Computed values

1. Ca1 Ga3 Mg1 (I-4m2): BEEF-vdW volume of the conventional unit cell 216.7 Å³, number of formula units Z 2, volume per atom 21.67 Å³
2. As3 Ba5 Br1 (P63/mcm): r2SCAN+rVV10 cell volume (Z = 2) 620.3 Å³
3. Hg3 Mg1 Se2 Te2 (Cmm2): DFT (PBEsol) volume of the conventional unit cell 498.1 Å³, number of formula units Z 2
4. Li2 S4 Si1 Sr1 (I-42m): r2SCAN meta-GGA unit cell volume (16 atoms) 327.7 Å³
5. spinel CdAl2S4: DFT (PBE) unit-cell volume (Z = 8) 1114 Å³
6. C1 Ge2 Pb2 Sn1 (I-4m2): LAK cell volume 339.0 Å³, number of atoms in the cell 12, volume per atom 28.25 Å³
7. Ba2 O6 Pd1 Ti1 (Fm-3m): DFT (PBEsol) conventional cell volume (40 atoms) 502.3 Å³, volume per atom 12.56 Å³
8. L12 LuPt3: PET-MAD (a learned potential that was trained on r2SCAN), at its own relaxed structure and not DFT's volume of the conventional unit cell (Z = 1) 66.96 Å³
9. O3 Re1 Sr1 (Pm-3m): HSE06 hybrid DFT volume of the unit cell (Z = 1) 62.65 Å³, volume per atom 12.53 Å³
10. In1 N3 Sc1 Y1 (Imm2): DFT (PBE) volume of the unit cell (Z = 2) 157.5 Å³
11. Al1 Bi1 Ga1 P1 (Pmm2): r2SCAN meta-GGA volume of the unit cell (4 atoms) 102.5 Å³
12. SnC (P3m1): r2SCAN meta-GGA cell volume (Z = 3) 99.08 Å³, volume per atom 16.51 Å³
13. chalcopyrite CuBSe2 (I-42d): HSE06 hybrid DFT cell volume V (Z = 4) 271.6 Å³
14. Ag2 Hf1 O6 S1 (Fm-3m): r2SCANh volume of the unit cell (40 atoms) 413.9 Å³
15. rock-salt YN (Fm-3m): DFT-LDA volume of the conventional unit cell (Z = 4) 111.7 Å³
16. Co2 Pt1 W1 (I-4m2): SevenNet-l3i5 (machine-learned potential) volume of the conventional unit cell (8 atoms) 104.3 Å³, volume per atom 13.04 Å³
17. H1 In1 S1 (P-6m2): TM unit-cell volume (Z = 1) 42.76 Å³
18. Lu1 S4 Sc2 (C2/m): DFT (PBEsol) unit cell volume 281.9 Å³, number of atoms in the cell 14, volume per atom 20.14 Å³
19. O6 Pb2 Ti1 Zr1 (Amm2): r2SCAN meta-GGA cell volume V 272.6 Å³, number of atoms in the cell 20
20. Ge5 Si1 Ta1 Ti2 (C2): r2SCAN meta-GGA volume of the conventional unit cell 279.6 Å³, number of atoms in the cell 18
21. fluorite-type FeF2: r2SCAN+U cell volume V (Z = 4) 130.2 Å³, volume per atom 10.85 Å³
22. Bi1 In1 Sb2 Se6 (Cm): rVV10 unit cell volume 566.3 Å³, number of formula units Z 2
23. 6H-ZnS (P63mc): r2SCAN meta-GGA unit cell volume (Z = 6) 234.8 Å³
24. Cr1 Cu3 Se3 Te1 (R3m): MACE-MPA-0 (machine-learned potential) volume of the unit cell (hexagonal axes, 24 atoms) 577.5 Å³
25. Mo1 Ne2 S2 (P-3m1): r2SCAN+rVV10 volume of the unit cell (Z = 4) 372.4 Å³
26. BaSrZnWO6 (F-43m): TM conventional cell volume 522.6 Å³, number of formula units Z 4
27. Hf5 Sb3 (P63/mcm): r2SCAN meta-GGA conventional cell volume (Z = 2) 345.6 Å³
28. Cu2In3GaTe8 (F222): r2SCAN meta-GGA unit-cell volume (56 atoms) 1808 Å³
29. Mn7InN2 (P4/mmm): r2SCAN+rVV10 cell volume (Z = 1) 128.5 Å³, volume per atom 12.85 Å³
30. SnBi2Te4 (R-3m): SCAN+rVV10 cell volume (hexagonal axes) 703.7 Å³, number of formula units Z 3, volume per atom 33.51 Å³
31. Bi1 S6 Ta3 (R-3c): HSE06 hybrid DFT cell volume V (hexagonal axes, Z = 6) 1229 Å³
32. La2NiGa10 (I4/mmm): PET-OMat-S (machine-learned potential) volume of the unit cell 508.5 Å³, number of formula units Z 2